Simulation summary

r2SCAN+rVV10 predicts that melilite-type Ca<sub>2</sub>ZnSi<sub>2</sub>O<sub>7</sub> has a unit cell volume of 301.0 Å³ and a number of atoms in the cell of 24.
optB88-vdW predicts that Nb<sub>5</sub>W [Cmmm] has a unit cell volume of 212.4 Å³ and a number of formula units Z of 2.
r2SCAN predicts that TiNi2 [Cmcm] has a volume of the unit cell of 145.3 Å³ and a number of formula units Z of 4.
r2SCAN gives Mo<sub>2</sub>SiSe<sub>4</sub>S<sub>2</sub> [P2<sub>1</sub>/c] a conventional cell volume of 903.2 Å³, a number of atoms in the cell of 36 and a volume per atom of 25.09 Å³.